DFT results

- orthorhombic Fe3GeN (space group No. 63): PET-OMat-S (machine-learned potential) softest optical mode frequency at q = 0 (negative if unstable) 109.0 1/cm
- TiNi2Si (space group P63/mmc): DFT (PBEsol) softest optical mode frequency at q = 0 (negative if unstable) 123.0 1/cm, phonon-induced electrical resistivity parallel to the basal plane at 300 K 28.27 μΩ-cm, ρ_ph(300 K) along c 72.83 μΩ-cm, λ 0.351, electronic mean free path at T = 300 K 6.416 nm
- NiSi2 (space group Fm-3m), +1.5% biaxial strain in the (001) plane: DFT-LDA softest optical mode frequency at q = 0 (negative if unstable) 305.2 1/cm
- tetragonal intermetallic FeRh2In (space group No. 123), -3% uniaxial deformation along [100]: MACE-MPA-0 (machine-learned potential) softest optical mode frequency at q = 0 (negative if unstable) 103.6 1/cm
- tetragonal intermetallic Hf3Ag (space group No. 123): HSE06 hybrid DFT softest optical mode frequency at q = 0 (negative if unstable) 86.07 1/cm
- tetragonal intermetallic VRuCu2 (space group No. 123): HISS softest optical mode frequency at q = 0 (negative if unstable) 165.0 1/cm
- orthorhombic nickel copper germanide (Ni3Cu2Ge) (space group No. 65): MACE-MPA-0 (machine-learned potential) softest optical mode frequency at q = 0 (negative if unstable) 121.6 1/cm
- rhombohedral titanium tantalum carbide (TiTaC2) (space group No. 160): r2SCAN meta-GGA softest optical mode frequency at q = 0 (negative if unstable) 177.6 1/cm
- tetragonal intermetallic Sc5Co4Cu (space group No. 123): PET-OMat-S (machine-learned potential) softest optical mode frequency at q = 0 (negative if unstable) 60.30 1/cm
- KLaGeF6 (space group P3): PET-MAD-S 1.6 (machine-learned potential) softest optical mode frequency at q = 0 (negative if unstable) 47.34 1/cm
- tetragonal intermetallic ScHfZnGa (space group No. 99): DFT (PBEsol) softest optical mode frequency at q = 0 (negative if unstable) 121.8 1/cm, phonon-induced electrical resistivity parallel to the basal plane at 300 K 31.95 μΩ-cm, ρ_ph(300 K) along c 41.75 μΩ-cm, λ 0.121, electronic mean free path at T = 300 K 15.10 nm
- rhombohedral intermetallic WAl5 (space group No. 155): EAM (force field) (remark: doubtful: it relaxed to a cell whose proportions differ from the given one's by over 8%) softest optical mode frequency at q = 0 (negative if unstable) 72.87 1/cm
- monoclinic intermetallic Ta3Mo5 (space group No. 5): PET-OMAD-S (machine-learned potential) softest optical mode frequency at q = 0 (negative if unstable) 129.2 1/cm
- orthorhombic ordered Mo0.25W0.75 (space group No. 71), -2% isotropic strain within the (010) plane: r2SCAN meta-GGA softest optical mode frequency at q = 0 (negative if unstable) 144.4 1/cm
- ScAuO2 (space group R-3m): r2SCAN meta-GGA softest optical mode frequency at q = 0 (negative if unstable) 112.4 1/cm, average lattice thermal conductivity at 300 K 18.96 W/m-K, isotropic average of the lattice thermal conductivity tensor at 300 K in the absence of isotopic disorder 18.98 W/m-K
- hexagonal cesium scandium oxide (CsScO2) (space group No. 194): MACE-MPA-0 (machine-learned potential) softest optical mode frequency at q = 0 (negative if unstable) 45.00 1/cm
- Zr3Sc3Ru2Au4 (space group I4/mmm): DFT (PBEsol) softest optical mode frequency at q = 0 (negative if unstable) 46.62 1/cm
- W4V2CN5 (space group P3m1): DFT (PBEsol) softest optical mode frequency at q = 0 (negative if unstable) 58.75 1/cm, phonon-induced electrical resistivity parallel to the basal plane at 300 K 20.57 μΩ-cm, ρ_ph(300 K) along c 279.9 μΩ-cm, λ 0.603, electronic mean free path at T = 300 K 4.580 nm
- tetragonal iridium nickel palladium silicide (Ir4NiPd3Si4) (space group No. 121): DFT (PBEsol) softest optical mode frequency at q = 0 (negative if unstable) 51.36 1/cm
- tetragonal intermetallic Sc4La (space group No. 87): DFT (PBEsol) softest optical mode frequency at q = 0 (negative if unstable) 81.68 1/cm
- SrCu2 (space group Fd-3m): DFT (PBEsol) softest optical mode frequency at q = 0 (negative if unstable) -31.54 1/cm
- Sc2CuAg (space group P4/mmm): DFT (PBEsol) softest optical mode frequency at q = 0 (negative if unstable) 96.33 1/cm
- YAgS2 (space group P2/m): r2SCAN meta-GGA softest optical mode frequency at q = 0 (negative if unstable) 29.07 1/cm
- D019 MoIr3, -0.75% isotropic strain within the (0001) plane: PET-OMat-S (machine-learned potential) softest optical mode frequency at q = 0 (negative if unstable) 104.2 1/cm
- rhombohedral Sn2Ge3Se2Te3 (space group No. 160): PET-OMat-S (machine-learned potential) softest optical mode frequency at q = 0 (negative if unstable) 29.95 1/cm
- hexagonal scandium yttrium gallium nitride (Sc3Y2GaN6) (space group No. 187): DFT (PBEsol) softest optical mode frequency at q = 0 (negative if unstable) -90.40 1/cm
- V4Co4Zn3Cu (space group I4mm): SevenNet-0 (machine-learned potential) softest optical mode frequency at q = 0 (negative if unstable) 66.42 1/cm
- trigonal cesium sodium magnesium antimonide (CsNaMg2Sb2) (space group No. 164): r2SCAN meta-GGA softest optical mode frequency at q = 0 (negative if unstable) 47.55 1/cm
- ZrMoSe4 (space group P-6m2), on the lattice of TiMoSe4: DFT-LDA softest optical mode frequency at q = 0 (negative if unstable) 24.12 1/cm
- monoclinic intermetallic V3Zn6Al2Ga (space group No. 12), 2 GPa: PET-OMAD-S (machine-learned potential) softest optical mode frequency at q = 0 (negative if unstable) 119.3 1/cm
- tetragonal titanium aluminum carbide (TiAlC2) (space group No. 123): SevenNet-0 (machine-learned potential) softest optical mode frequency at q = 0 (negative if unstable) 221.4 1/cm
- Cd2Be3S3Se2 (space group Imm2): DFT (PBEsol) softest optical mode frequency at q = 0 (negative if unstable) 43.12 1/cm